DFT results

Crystal  Symmetry  Functional  Remark  Result
Ba3PtN  Pm-3m  DFT (PBEsol)  -  average volume per atom 29.6 Å³/atom
AlRhF6  R-3  vdW-DF  doubtful  electron effective mass 5.63 m0
W3Te4  R-3  r2SCAN+rVV10  -  heat of formation -0.06 eV/atom
Ti2Pd3Cu4  C2/m  DFT (r2SCAN)  -  orbital-resolved DOS at EF for Ti 3d (eV⁻¹ per Ti atom) 0.82; orbital-resolved DOS at EF for Pd 4d (eV⁻¹ per Pd atom) 0.16; orbital-resolved DOS at EF for Cu 3d (eV⁻¹ per Cu atom) 0.064
Pd3Cu2Ag  P4/mmm  DFT (r2SCAN)  -  Vzz(Cu) -0.89 ×10²¹ V/m²; asymmetry parameter of the electric field gradient at Cu 0.00; magnitude of e²qQ/h at the Cu site 4.73 MHz; highest nuclear quadrupole resonance frequency of copper 2.37 MHz; Vzz(Ag) -1.50 ×10²¹ V/m²; asymmetry parameter of the electric field gradient at Ag 0.00
CuGaAl  F-43m  hybrid DFT (HSE06)  -  heat of formation -0.14 eV/atom
K2Ni2CrSe4  C2/m  DFT (r2SCAN)  -  orbital-resolved DOS at EF for Ni 3d (eV⁻¹ per Ni atom) 0.59; orbital-resolved DOS at EF for Cr 3d (eV⁻¹ per Cr atom) 0.19; orbital-resolved DOS at EF for Se 4p (eV⁻¹ per Se atom) 0.22
MnGeO  P1  DFT (r2SCAN)  -  C11 170 GPa; C12 57.0 GPa; C13 21.0 GPa; C22 133 GPa; C23 48.9 GPa; C33 81.3 GPa
BaNiCuGa  R3m  DFT (r2SCAN)  -  average volume per atom 21.6 Å³/atom
arsenolite (As4O6)  Fd-3m  hybrid DFT (HSE06)  -  HSE06 Fermi surface complexity factor for electrons 3.9; smallest principal electron effective mass (HSE06) 1.76 m0; HSE06 electron effective mass along the heaviest direction 1.76 m0; HSE06 minimum direct CB1–CB2 splitting near the CBM 0.00 eV; assured Nv*K* for electrons (HSE06) 3.9; assured electron density-of-states effective mass (HSE06) 4.34 m0
SnGe4O9  C2  DFT (r2SCAN)  signs depend on the cell's orientation  ionic contribution to the Pockels coefficient r61 -13.1 pm/V; ionic contribution to the Pockels coefficient r63 -7.20 pm/V; ionic contribution to the Pockels coefficient r22 -5.57 pm/V; ionic contribution to the Pockels coefficient r41 -4.59 pm/V; ionic contribution to the Pockels coefficient r43 -3.95 pm/V; ionic contribution to the Pockels coefficient r12 -2.72 pm/V
Hf2TaRu  P4/mmm  rVV10  -  near-Fermi-level density of states (DOS, window half-width ≈ 0.2 eV) 0.883 states/eV per atom; mean Fermi velocity ⟨vF⟩ 4.395 10⁵ m/s